Simulation summary

* Ti$_{4}$Pd$_{3}$Pt (Fmm2): DFT-PBEsol unit cell volume 482.3 Å³, number of atoms in the cell 32
* orthorhombic BaCu$_{2}$Se$_{2}$: DFT-r2SCAN unit cell volume (20 atoms) 433.6 Å³
* ScZr$_{2}$NbC$_{4}$ (R$\bar{3}$m): DFT-r2SCAN unit cell volume (hexagonal axes) 300.0 Å³, number of formula units Z 3
* Cu$_{2}$HgSiTe$_{4}$ (I$\bar{4}$): DFT-PBE unit cell volume 463.8 Å³, number of atoms in the cell 16
* YCrNbO$_{6}$ (P2/c): r2SCAN+U unit cell volume (72 atoms) 817.2 Å³, volume per atom 11.35 Å³
* Sn$_{3}$O$_{4}$ (P2$_{1}$/c): DFT-HSE06 unit cell volume 235.9 Å³, number of atoms in the cell 14
* 1T-NbS2 (P-3m1): HSE06+D3(BJ) unit cell volume (3 atoms) 53.05 Å³, volume per atom 17.68 Å³
* CeMgCu$_{2}$ (P6$_{3}$/mmc): DFT-r2SCAN unit cell volume 157.8 Å³, number of atoms in the cell 8